{"compound": "KAgH2F4", "space_group": "I422, no. 97", "method": "PBEsol", "cell volume (Z = 2) [Å³]": 192.6}
{"compound": "CuAlTe2", "space_group": "I-42d", "method": "PBE+D3", "cell volume (16 atoms) [Å³]": 434.6}
{"compound": "HfVBr6", "space_group": "P-31m", "method": "r2SCAN+rVV10", "cell volume [Å³]": 238.1, "number of atoms in the cell": 8}
{"compound": "HfTaSeTe3", "space_group": "P1, no. 1", "method": "optB88-vdW", "cell volume [Å³]": 172.6, "number of formula units Z": 1}
{"compound": "TaPd2", "space_group": "I4/mmm, no. 139", "method": "MACE-MPA-0 (machine-learned potential)", "cell volume (Z = 2) [Å³]": 96.86}
{"compound": "C4SiGe5", "space_group": "Cm, no. 8", "method": "HSE06", "cell volume [Å³]": 268.1, "number of formula units Z": 2}
{"compound": "Ga3TiO6", "space_group": "P-1, no. 2", "method": "r2SCAN+U+rVV10", "cell volume (Z = 2) [Å³]": 216.0, "volume per atom [Å³]": 10.80}
{"compound": "PtPd2Co3Si3", "space_group": "Amm2, no. 38", "method": "PBEsol", "cell volume (18 atoms) [Å³]": 222.6}
{"compound": "Fr2NaAmI6", "space_group": "Fm-3m, no. 225", "method": "r2SCAN+rVV10", "cell volume [Å³]": 1835, "number of formula units Z": 4}
{"compound": "UCo2Ge2", "space_group": "I4/mmm", "method": "PBEsol", "cell volume [Å³]": 151.2, "number of atoms in the cell": 10, "volume per atom [Å³]": 15.12}
{"compound": "TiNb7Si8O32", "space_group": "I-42m", "method": "HSE06", "cell volume [Å³]": 1009, "number of atoms in the cell": 96}
{"compound": "C14H10Cl3NO4", "space_group": "C2, no. 5", "method": "r2SCAN+rVV10", "cell volume [Å³]": 1430, "number of formula units Z": 4}
{"compound": "HfZr5CN5", "space_group": "Cm, no. 8", "method": "PBEsol", "cell volume (24 atoms) [Å³]": 285.3, "volume per atom [Å³]": 11.89}
{"compound": "ordered Na0.5Li0.5BiSe2", "space_group": "P4mm, no. 99", "method": "PET-OMat-S (machine-learned potential)", "cell volume (8 atoms) [Å³]": 216.6, "volume per atom [Å³]": 27.08}
{"compound": "AgScIr2O6", "space_group": "P-1, no. 2", "method": "r²SCAN", "cell volume (40 atoms) [Å³]": 466.8}
{"compound": "Y2TaN3O", "space_group": "Immm, no. 71", "method": "SevenNet-0 (machine-learned potential)", "cell volume [Å³]": 192.7, "number of atoms in the cell": 14}
{"compound": "Ca3RuO5", "space_group": "Pbcm", "method": "r²SCAN", "cell volume [Å³]": 486.0, "number of atoms in the cell": 36, "volume per atom [Å³]": 13.50}
{"compound": "Ba11Fe6O8(AsO3)2(AsO4)6", "space_group": "R-3m, no. 166", "method": "r2SCAN+U", "cell volume (hexagonal axes, Z = 3) [Å³]": 3173}
{"compound": "Lu4FeZn3", "space_group": "P4/mmm, no. 123", "method": "r²SCAN", "cell volume (8 atoms) [Å³]": 157.9}
{"compound": "B2 RuHf", "method": "PBE", "cell volume (2 atoms) [Å³]": 34.13}
{"compound": "Sr4Pb3O10", "space_group": "I4/mmm, no. 139", "method": "HSE06", "cell volume (Z = 2) [Å³]": 524.5}
{"compound": "Hf3ZrSn2", "space_group": "P-4m2, no. 115", "method": "r2SCAN+SOC", "cell volume [Å³]": 134.6, "number of formula units Z": 1, "volume per atom [Å³]": 22.43}
{"compound": "ScInAl2O6", "space_group": "R3, no. 146", "method": "revPBE", "cell volume (hexagonal axes) [Å³]": 315.8, "number of atoms in the cell": 30}
{"compound": "Co3ZnAl2", "space_group": "P4/mmm, no. 123", "method": "HSE06", "cell volume (6 atoms) [Å³]": 67.42}
{"compound": "Ga3AlSb2As2", "space_group": "Amm2", "method": "PBEsol", "cell volume [Å³]": 410.2, "number of formula units Z": 2, "volume per atom [Å³]": 25.64}
{"compound": "BPSe4", "space_group": "I-4, no. 82", "method": "PBEsol", "cell volume (Z = 2) [Å³]": 266.4, "volume per atom [Å³]": 22.20}
{"compound": "BaMoWO6", "space_group": "P312, no. 149", "method": "MACE-MPA-0 (machine-learned potential)", "cell volume (Z = 1) [Å³]": 148.7}
{"compound": "TiMo2Si6", "space_group": "C222", "method": "r²SCAN", "cell volume (Z = 2) [Å³]": 243.1, "volume per atom [Å³]": 13.51}
{"compound": "Ti2Rh", "space_group": "I4/mmm", "method": "AM05", "cell volume (6 atoms) [Å³]": 88.72}
{"compound": "L21 NbCo2Al", "method": "HSE06", "cell volume (Z = 4) [Å³]": 211.0, "volume per atom [Å³]": 13.19}
{"compound": "NiLiZn5", "space_group": "P4/mmm", "method": "r²SCAN", "cell volume [Å³]": 99.06, "number of atoms in the cell": 7, "volume per atom [Å³]": 14.15}
{"compound": "ZrTiZn", "space_group": "I4mm", "method": "HSE06", "cell volume [Å³]": 110.4, "number of formula units Z": 2}